According to r2SCAN+U, Mn₅La₄BaO₁₅ in C2/m, #12 has a logarithmic derivative of the magnetic moment with respect to volume of 0.33 and a bulk modulus under hydrostatic loading of 176 GPa.
According to PET-MAD-S 1.6 (machine-learned potential), GaAl2P3 in Imm2 (+3% biaxial strain in the (001) plane, other dimensions held) has an energy relative to the unstrained structure of 19.48 meV/atom and an average in-plane stress (tensile positive) of 4.795 GPa.
At the r2SCAN+rVV10 with HSE06 band edges level, F_Te in kawazulite (Bi₂Te₂Se) (in the growth regime where the defect forms most readily) (remark: further charges may be stable) shows a formation energy (EF = Eg/2) of 0.74 eV.
At the r2SCAN level, InRh₂La in P6₃/mmc, #194 shows an unscreened intraband plasma energy of 3.47 eV, a lowest bare plasma energy over all polarisations of 3.13 eV, a lowest plasmon frequency of 10.64 eV, a plasmonic FOM (−Re ε/Im ε) at 633 nm of 0.02, a percentage of solar radiation absorbed by an opaque slab of 41 % and a VLT (10 nm film) of 21 %.
At the r2SCAN level, WMg₃N₄ in Pmn2₁, #31 (remark: without LO-TO splitting) shows a top zone-centre optical mode of 917 cm⁻¹.
At the r2SCAN+U level, Sr3Fe3SbSi2O14 in P321 (at 300 K) shows a lattice thermal conductivity κL of an individual 100 nm crystallite along the a axis of 1.0 W/m-K, a b-axis lattice thermal conductivity of a single 100 nm grain of 1.0 W/m-K and a lattice contribution to the thermal conductivity along c within one grain of size 100 nm of 1.6 W/m-K.
According to r2SCAN, the random-alloy phase of Cd₀.₅Zn₀.₅TiO₃ in R3̄, #148 has a mixing energy per atom (ΔE_mix) of 14.5 meV/atom, a mixing enthalpy interaction parameter of 0.291 eV per shared site, a density ρ of 5.55 g cm⁻³ and an excess volume over the linear Vegard interpolation between end members of 0.2 %.
According to r2SCAN, CoFe₄ in C2/m, #12 has a Fe–Co nearest-neighbor distance of 2.45 Å.